Computed values

Cr2PO4I (P21/c) by r2SCAN+U -> hull distance 24 meV per atom, density 4.38 g/cc, E_form (SOC) -1.972 eV per atom
Ta7BiO19 (P6322) by HSE06 -> calculated E_gap 4.35 eV
Ba2MnScS5 (Cmc21) by r2SCAN+rVV10 -> hull distance 63 meV per atom, cohesive energy 5.01 eV per atom, density 4.00 g/cc
TaAlMg2N4 (Pmn21) by r2SCAN -> elastic stiffness C44 85.2 GPa, elastic stiffness C55 84.2 GPa, elastic stiffness C66 61.0 GPa
Ir2RuMn (P4/mmm) by r2SCAN -> elastic stiffness C11 408 GPa, elastic stiffness C12 177 GPa, elastic stiffness C13 194 GPa, elastic stiffness C33 436 GPa, elastic stiffness C44 207 GPa, elastic stiffness C66 217 GPa
Hg12Mg (Im-3) by PBEsol -> net magnetization 0.00 μB per atom
Pd3CaP (Aea2), (011) surface, outermost layer half a plane of Pd, subsurface Pd and PdP by r2SCAN -> electron work function 4.24 eV
LaTaO6Te (P-1) by r2SCAN -> d_NN(Ta–O) 1.79 Å, d_NN(Te–O) 1.87 Å, d_NN(La–O) 2.39 Å